Calculated properties

formula & space group & system & method & remark & result \\
\hline
zeta-Ti4N3 & - & - & r²SCAN & - & phonon cut-off frequency ν_max 611 cm^-1; average phonon frequency 385 cm^-1; θD (from mean phonon frequency) 738 K; maximum phonon gap width Δω_max 122 cm^-1; zero-point vibrational energy (ZPVE) 71.6 meV/atom; cV(298 K) 0.557 J/g·K \\
Pt3S5Se & R3, no. 146 & - & rev-vdW-DF2 & doubtful: the gap is so narrow that the bands may be crossed or inverted & theoretical smallest direct gap 0.591 eV \\
C8H8OS2 & P-1, no. 2 & (001) plane strained biaxially by +1.5% & r²SCAN+D3(BJ) & doubtful & hole eff. mass (directional harmonic avg.) 4.310 mₑ \\
V3Ru5CuGe & R3m, no. 160 & - & r²SCAN & - & atomic volume 13 Å^3/atom \\
Ca2CuFeO3S & P4/nmm & - & r²SCAN & - & shear modulus μ 54.3 GPa; Young's modulus (Y) 140 GPa; Poisson's coefficient ν 0.29; ρ 4.30 g/cm3; bulk modulus of elasticity 108 GPa; universal elastic anisotropy index 0.13 \\
CoAuIn3(11-20) & P3m1, no. 156 & 9.0 Å slab & HSE06 & - & E_vac − EF 4.4 eV \\
GdCoSnH2 & P63/mmc & - & r²SCAN & - & μ_0M_s 1.34 T; spin polarization at the Fermi level -24 % \\
Ag2GeS2Se(100) & Cmc2_1, no. 36 & 11.8 Å slab & PBEsol & - & surface energy σ 0.2 J/m^2 \\
Sr6BiAl(BO3)6 & R-3 & - & r²SCAN & - & r.m.s. amplitude of thermal vibration of B along the c-axis at T = 298 K 0.076 Å; u_rms,⊥c(B, 298 K) 0.080 Å; r.m.s. amplitude of thermal vibration of O along the c-axis at T = 298 K 0.089 Å; u_rms,⊥c(O, 298 K) 0.098 Å \\
K2LiTiAs2 & Ibam, no. 72 & - & r²SCAN+rVV10 & - & splitting between the top valence band and the next same-spin band 0.00 eV \\
Ag5VS4F2 & Amm2, no. 38 & - & r²SCAN + SOC & The undoped crystal's own electrons and holes change the coefficient by 10 μV/K or more up to 10¹⁹ per cm³ at 600 K and up to 10²⁰ at 900 K, and the second set's often at heavier doping and lower temperature too. Those values hang on the gap, and on giving electrons and holes the same relaxation time. r2SCAN usually makes a gap too narrow. HSE06 gives these bands a gap of 1.10 eV & intrinsic thermopower at 300 K 78 μV K⁻¹; intrinsic thermopower at 600 K 40 μV K⁻¹; intrinsic thermopower at 900 K 21 μV K⁻¹ \\
Fe4Ga & I4/m, no. 87 & - & r²SCAN & - & iron 3d density of states at the Fermi energy per eV per iron atom 0.61; gallium 4s density of states at the Fermi energy per eV per gallium atom 0.058; gallium 4p density of states at the Fermi energy per eV per gallium atom 0.26 \\
Li5TaO5 & C2/m & N on O's site, site 2d at 0 0.5 0.5, in the growth that favours it most & r²SCAN with HSE06 band edges & - & defect formation energy ΔHD,q (q = 0, EF = EV) 1.83 eV; defect formation energy ΔHD,q (q = -1, EF = EV) 3.62 eV \\
CsReF8 & P4/nmm & holes & r²SCAN + SOC & The holes are so heavy that they may hop rather than move in bands, which the calculation assumes & Seebeck coefficient α for a doping density of 1e+18/cm³ at 300 K 840 μV K⁻¹; Seebeck coefficient α for a doping density of 1e+19/cm³ at 300 K 642 μV K⁻¹; Seebeck coefficient α for a doping density of 1e+20/cm³ at 300 K 443 μV K⁻¹; Seebeck coefficient α for a doping density of 1e+21/cm³ at 300 K 239 μV K⁻¹ \\
In5Te & Cmmm, no. 65 & - & r²SCAN & - & spectral width of the indefinite-permittivity range 0.00 eV; mean imaginary dielectric constant ε₂ due to interband transitions at wavelengths of 800 to 2500 nm 83 \\
Ga2S3 & Imm2, no. 44 & point defect Cr_Ga & HSE06 & - & (0/-1) charge transition level above the VBM 1.08 eV; (0/-1) charge transition level below the CBM 1.51 eV \\
Sr2BiMnS5 & Cmc2_1, no. 36 & - & r²SCAN & - & Néel temperature TN 81 K; magnetic transition temperature from mean-field theory (MFT) 206 K; Weiss temperature -52 K; spin wave (SW) bandwidth WSW 34 meV; maximum magnon velocity v_max 13 km s⁻¹ \\
Na2Ag2NpS4 & C2/m, no. 12 & - & r²SCAN & - & electron density-of-states effective mass 6.9 mₑ; conduction-band effective DOS at 300 K 4.6e+20 cm⁻³; energy separation to the next conduction band of the same spin 0.00 eV; mh 1.4 mₑ; hole density-of-states effective mass 1.8 mₑ; effective density of states for holes at T = 300 K 6.1e+19 cm⁻³ \\
CaNi(SO4)2 & C2/m, no. 12 & - & r²SCAN+U & - & average Bader volume of Ca 12.4 Å^3; average Bader volume of Ni 8.8 Å^3; average Bader volume of S 3.5 Å^3; average Bader volume of O 14.6 Å^3 \\
Sr2Au3In2 & Cmcm & - & r²SCAN & - & DOS(EF) 0.41 per eV per atom \\
B-phase VO2 & - & double counting: following, bands: r2scan, kelvin: 600, wavelength: 633 & r²SCAN+DMFT at 600 K with no U on the anions, paramagnetic, from the conductivity under 0.5 eV & - & plasma energy ħω_p from σ1(ω) below 0.5 eV in dynamical mean-field theory 1.80 eV \\
ScAsTe & Pnma, no. 62 & - & r²SCAN with spin-orbit coupling & - & signed inversion gap at the r2SCAN level (positive if normal, negative if inverted) 0.35 eV \\
Ni4PdPt4 & I4/mmm, no. 139 & - & r²SCAN & - & average partial charge on nickel by Bader partitioning 0.38 e; average partial charge on palladium by Bader partitioning -0.11 e; average partial charge on platinum by Bader partitioning -0.36 e \\
BaRhZnGa & R3m, no. 160 & - & r²SCAN & - & bare intraband plasma frequency ħω_p 4.39 eV; lowest of the three principal unscreened plasma energies 2.43 eV; energy of the lowest-lying plasmon 10.40 eV; negative of the ratio of the real to the imaginary part of the permittivity at 633 nm 0.29; fraction of incident sunlight absorbed by an opaque specimen 41 %; light transmittance τv of a 10 nm layer 39 % \\